CuSnSeF (P4/nmm, No. 129)
functional: HSE06
calculated energy gap: 1.26 eV

NpI3 (P63/m)
functional: HISS
remark: not the ground state
calculated energy gap: 3.30 eV

CsCuCl₂F (Fmmm, No. 69)
functional: HSE06
calculated energy gap: 2.63 eV

C₂₈H₂₀N₂O₄ (P1̄, No. 2)
functional: r2SCAN+rVV10
calculated energy gap: 2.45 eV

C₇H₄O₂ClF (P1̄, No. 2)
functional: HSE06
calculated energy gap: 4.30 eV

NiGaTeO6 (P-31c)
functional: HSE06
calculated energy gap: 0.98 eV

Sr₂Cu₀.₅Pd₀.₅O₃ (Immm, No. 71), chemically disordered alloy
functional: HSE06
calculated energy gap: 2.54 eV

C₈H₈BiCl₃N₄ (P1̄, No. 2)
functional: HSE06
calculated energy gap: 3.68 eV

Li2MgGeTe4 (I-4)
functional: HSEsol
calculated energy gap: 1.88 eV

Sr₂SnSe₃ (P3̄m1, No. 164)
functional: HSE06
calculated energy gap: 1.92 eV

K₄TlLa₃S₈ (R3̄m, No. 166)
functional: HSE06
calculated energy gap: 1.23 eV

MgZn₂SSe₂ (I4̄m2, No. 119)
functional: HSE06
calculated energy gap: 2.98 eV

Ga2SbP (P-4m2)
functional: HSE06
calculated energy gap: 0.86 eV

CaAc₂AgAs₃ (R3m, No. 160)
functional: HSE06
calculated energy gap: 0.91 eV

SiAs₄Se₈ (F4̄3m, No. 216)
functional: GW (G0W0@r2SCAN)
calculated energy gap: 1.10 eV

TlCaBiO4 (Imma)
functional: HSE06
calculated energy gap: 2.11 eV